Calculated properties

| Compound | Space group | System | Functional | Remark | Result |
|---|---|---|---|---|---|
| hexagonal RuTaSi | P-62m, no. 189 | - | r²SCAN | - | V/N 14.6 Å3/atom |
| Zn4TeSe3 | Pmn21 | - | r2SCAN+rVV10 | - | maximum M_2 (longitudinal acoustic mode) 4.74 10⁻¹⁵ s³/kg; maximum Brillouin figure of merit n⁷p²/(ρv) 26.9 10⁻⁹ m² s/kg; pressure derivative of the average refractive index (dn/dP) -2.10 10⁻³ per GPa; max. stress optical coefficient (SOC) 18.3 per TPa |
| hexagonal SnAuGd | P6_3mc, no. 186 | - | r²SCAN | - | occupation n_5s per Sn atom 1.4; occupied Sn 5s band centre relative to E_F -8.09 eV; occupation n_5p per Sn atom 3.1; occupied Sn 5p band centre relative to E_F -3.01 eV |
| monoclinic HoDyNa2S4 | P2/m, no. 10 | - | r²SCAN | - | formation enthalpy -2.15 eV/atom |
| shandite-type Sn2Ni3S2 | - | - | r²SCAN | - | occupation n_3p per S atom 4.6; occupied S 3p band centre relative to E_F -4.73 eV |
| tetragonal AgMoHf2 | P4/mmm, no. 123 | - | r²SCAN | - | absorption cross section per particle volume (C_abs/V) for a small sphere immersed in water, 400 to 700 nm 13 μm²/μm³; absorption cross section per particle volume (C_abs/V) for a small sphere immersed in water, 700 to 1350 nm 6.6 μm²/μm³ |
| orthorhombic AlYS3 | Ama2, no. 40 | - | r2SCAN+rVV10 | - | hole eff. mass (b direction) 0.90 m_0; m_h* along a 2.9 m_0; m_h* along c 6.0 m_0 |
| monoclinic MnNi3Na6Sb2O12 | P2, no. 3 | - | r2SCAN+U | - | conduction-band density-of-states effective mass 0.34 m_0; effective conduction band density of states (300 K) 5e+18 cm⁻³; spacing of the two lowest conduction bands in the spin channel of the CBM 1.02 eV; energy offset to the CBM of the other spin channel 0.01 eV; hole effective mass m_h* 11 m_0; m*_DOS,h 8.8 m_0 |
| triclinic ordered Hf0.25Ti0.75O2 | P-1, no. 2 | interstitial hafnium | r2SCAN with HSE06 band edges | further charges may be stable | (+3/+2) thermodynamic transition level above the valence band edge 3.38 eV; (+3/+2) thermodynamic transition level below the conduction band edge 0.68 eV |
| tetragonal Cr4W3V | P4/mmm, no. 123 | - | r2SCAN+rVV10 | - | formation enthalpy 0.10 eV/atom |
| monoclinic C5H11KO8S | P2_1, no. 4 | - | r2SCAN+rVV10 and r2SCAN | signs depend on the cell's orientation | piezoelectric stress constant (e14) 0.01 C/m²; piezoelectric stress constant (e16) -0.05 C/m²; piezoelectric stress constant (e21) -0.06 C/m²; piezoelectric stress constant (e22) 0.17 C/m²; piezoelectric stress constant (e23) -0.21 C/m²; piezoelectric stress constant (e25) -0.01 C/m² |
| cubic Ti4Pd3CaO12 | Im-3, no. 204 | - | r²SCAN | - | Ca-site V_zz 0.00 ×10²¹ V/m²; Ti-site V_zz -2.15 ×10²¹ V/m²; titanium electric field gradient (EFG) asymmetry parameter 0.00; absolute value of eQV_zz/h at the titanium nucleus 12.9 MHz; highest-frequency Ti NQR line 2.75 MHz; O-site V_zz 5.69 ×10²¹ V/m² |
| hexagonal Ga2PdLa6 | P-62m, no. 189 | - | r²SCAN | - | second-order elastic constant C11 65.6 GPa; second-order elastic constant C12 47.6 GPa; second-order elastic constant C13 34.4 GPa; second-order elastic constant C33 74.7 GPa; second-order elastic constant C44 25.8 GPa |
| tetragonal Sr4SbAsO | I4mm, no. 107 | absolute temperature 600 K | r2SCAN+rVV10 | - | wavenumber below which vibrational modes carry 50% of the heat current 41 cm-1; wavenumber below which vibrational modes carry 90% of the heat current 202 cm-1 |
| monoclinic Zn2KRbBr6 | C2/c, no. 15 | - | r2SCAN+rVV10 | - | mean atoms-in-molecules (AIM) charge on Rb 0.87 e; mean atoms-in-molecules (AIM) charge on K 0.86 e; mean atoms-in-molecules (AIM) charge on Zn 0.99 e; mean atoms-in-molecules (AIM) charge on Br -0.62 e |
| spinel ZnGa2O4 | Fd-3m | neutral O vacancy | HSE | - | ΔM_tot per vacancy 0.00 Bohr magnetons |
| Ba2Zn3As2O2 | I4/mmm | - | HSE | - | computed minimum direct band gap 1.16 eV; computed band gap with SOC 0.95 eV; computed lowest direct bandgap including spin-orbit interaction 1.04 eV |
| Ca3PdGa3Sn2 | P-62m | - | r²SCAN | - | interband ε_2 at 0.5 eV 16; interband ε_2 at 0.75 eV 17; interband ε_2 at 1 eV 31; interband ε_2 at 1.25 eV 45; interband ε_2 at 1.5 eV 31; interband ε_2 at 2 eV 25 |
| rhombohedral Al6Ca3LiO12 | R3m, no. 160 | - | r²SCAN | the magnetic order is undecided | maximum local moment m_max 0.02 Bohr magnetons; μ_0M_s 0.03 T |
| cubic BiAu2Ca | Fm-3m, no. 225 | - | r²SCAN | - | DOS at the Fermi level (SOC included) 0.59 per eV per atom |
| monoclinic YbHF10B2 | P2_1/m, no. 11 | - | r²SCAN | - | Yb local moment 0.98 Bohr magnetons |
| trigonal Re2MgSr3N6 | P-3m1, no. 164 | - | r²SCAN | - | occupation n_5d per Re atom 4.7; rhenium 5d band centre (filled states only, valence band top at zero) -3.99 eV; occupation n_2p per N atom 4.3; nitrogen 2p band centre (filled states only, valence band top at zero) -3.15 eV |
| MgYAuGa | F-43m | +2% uniaxial strain along [110] | MACE-MPA-0 (machine-learned potential) | without LO-TO splitting | highest phonon wavenumber at q = 0 (without LO–TO splitting) 194 cm-1 |
| GeSeS | Pmm2 | - | r2SCAN+rVV10 | - | bulk modulus B 30 GPa |